Calculated properties

compound, space group, functional, unit cell volume [Å³], number of atoms in the cell
Ta3Co4Ge2Si2, Immm, MACE-MPA-0 (machine-learned potential), 295.6, 22